| Compound | Space group | Case | Functional | Remark | Result | experimental value |
|---|---|---|---|---|---|---|
| AlCoCu | F-43m, #216 | Pt on the Cu site (Pt_Cu), on 1 of 8 sublattice sites | DFT (LDA) | doubtful: it includes the strain energy of another functional's geometry | substitutional energy -1.0 eV | - |
| C4N6 | Cmce, #64 | - | HSE06 with spin-orbit coupling where it matters | - | electron effective mass m* 3.54 m_0 | - |
| AgOPTh | P4/nmm, #129 | - | DFT-r2SCAN | - | dE_g/dP -32.4 meV/GPa; theoretical ∂E_g/∂(ln V) 4.00 eV; theoretical change in the smallest direct energy gap per unit volumetric strain 2.91 eV; hydrostatic bulk modulus 123 GPa | - |
| glassy InGaZnO$_4$ | - | C on the O site (C$_{\mathrm{O}}$), mean over sites | DFT-r2SCAN | the same calculation in HSE06 failed its lab check; a learned potential made the glass | (0/−2) transition level above the valence band 1.92 eV | - |
| Sb3Te2 | P-3m1 | (0001) surface | DFT-r2SCAN | - | E_vac − E_F 4.3 eV | - |
| Fe3Ti2Zr | P4/mmm, #123 | - | DFT-r2SCAN | - | Zr 4d contribution to N(E_F) in states per eV per Zr atom 0.41; Ti 3d contribution to N(E_F) in states per eV per Ti atom 0.48; Fe 3d contribution to N(E_F) in states per eV per Fe atom 0.80 | - |
| okayamalite (B2Ca2O7Si) | - | Al on the Si site (Al_Si) | r2SCAN with HSE06 band edges | further charges may be stable | unpaired electron number in the q = 0 state 1; unpaired electron number in the q = -1 state 0.00 | - |
| monolayer phosphorene in contact with Mo(110) | - | - | r2SCAN+rVV10 | the sheet didn't stay whole | rigid work of separation 4.73 J m-2; interface distance d 1.98 angstrom; work function Φ of the contact 4.65 eV; VL shift on addition of the two-dimensional layer -0.235 eV | - |
| C8H18N2NiO6 | P2_1, #4 | - | r2SCAN+rVV10 shifted to the HSE06 gap | - | static index of refraction (electronic only) 1.58; optical permittivity ε_opt 2.50; refractive index n (λ = 589 nm) 1.59; birefringence Δn at long wavelengths 0.031; 589 nm birefringence 0.033; Abbe's number 77 | - |
| I4Sr | P-1, #2 | neutral missing I atom (V_I) (next to 1 I and 3 Sr), 30-atom supercell | DFT-HSE06 | - | theoretical largest energy gap near the Fermi level 1.467 eV; theoretical HOMO-LUMO gap 1.467 eV; net spin magnetisation per cell 1 Bohr magnetons; largest on-site spin moment 0.439 Bohr magnetons | - |
| BaScZn10 | Pmmm, #47 | - | DFT-r2SCAN | - | mean net atomic charge of Ba from Bader analysis 1.10 e; mean net atomic charge of Sc from Bader analysis 1.53 e; mean net atomic charge of Zn from Bader analysis -0.26 e | - |
| amorphous Co72Ta11Fe10Zr7 | - | - | DFT-r2SCAN | a learned potential made the glass; some cells are partly ordered | mass per unit volume 9.87 g/cm3 | - |
| Sc2PdGa2 | P4/mbm | - | DFT-r2SCAN | - | mean atomic volume 18 Å³ per atom | - |
| CuFe2Ni3 | P4/mmm, #123 | - | PBEsol+DMFT | - | largest persistent d-electron local moment in the paramagnet 2.088 Bohr magnetons; largest unscreened (instantaneous) d-shell local moment 2.509 Bohr magnetons | - |
| CdCsErTe3 | Cmcm, #63 | missing Te atom (V_Te), 8f lattice site located at 0, 0.38, 0.54 | r2SCAN+rVV10 with HSE06 band edges | further charges may be stable; 4f levels left out | (+2/+1) double donor level above the valence band 0.51 eV; (+2/+1) double donor level below the conduction band 1.69 eV; (+1/0) donor level above the valence band 0.54 eV; donor ionization energy (+1/0) 1.66 eV | - |
| AlGeSe | R-3m, #166 | - | DD-r2SCANH with spin-orbit coupling | - | theoretical bandgap 1.7 eV | - |
| CdZn3Se4 | R3m | -1.2% biaxial strain in the (11-20) plane | Stillinger-Weber (force field) | - | lowest zone-centre optic mode frequency (negative when imaginary) 47.63 cm^-1 | - |
| ZrCuAs2 | P4/nmm | - | DFT-r2SCAN | - | shear modulus 51.9 GPa; E 136 GPa; Poisson's ratio ν 0.31; theoretical density 7.46 g/cm3; hydrostatic bulk modulus 121 GPa; elastic anisotropy index Aᵁ 0.10 | - |
| Ti4CuC2Sb | P-6m2 | - | DFT-r2SCAN | - | enthalpy of formation -0.6 eV per atom | - |
| CaAu2O4 | I41/a | electrons | r2SCAN+SOC | - | Seebeck coefficient (1e+18 cm⁻³ doping, 300 K) -629 μV K⁻¹; Seebeck coefficient (1e+19 cm⁻³ doping, 300 K) -431 μV K⁻¹; Seebeck coefficient (1e+20 cm⁻³ doping, 300 K) -237 μV K⁻¹; Seebeck coefficient (1e+21 cm⁻³ doping, 300 K) -75 μV K⁻¹ | - |
| HfO2–Nb2O5–La2O3–BaO glass (60.8 mol% HfO2, 13.9 mol% Nb2O5, 12.7 mol% La2O3, 12.7 mol% BaO) | - | - | r2SCAN+rVV10 | a learned potential made the glass | specific heat capacity in the harmonic approximation at 500 K 0.367 J/g·K; specific heat capacity in the harmonic approximation at 600 K 0.378 J/g·K | - |
| O6Pd3Sr | Cmmm, #65 | - | DFT-r2SCAN | - | average atomic basin volume of strontium from Bader analysis 14.8 Å³; average atomic basin volume of palladium from Bader analysis 13.1 Å³; average atomic basin volume of oxygen from Bader analysis 11.2 Å³ | - |
| C14 Mn2Nb | - | - | revPBE | - | lattice parameter a 4.846 angstrom; lattice constant c 7.972 angstrom | a = 4.87, c = 7.96 Å (MgZn2 type (C14)) |
| ordered Ta0.5Nb0.5Al | P4/mmm, #123 | - | DFT-r2SCAN | - | first-neighbor distance r(Al–Al) 2.82 angstrom; minimum tantalum–niobium bond distance d_min 2.82 angstrom | - |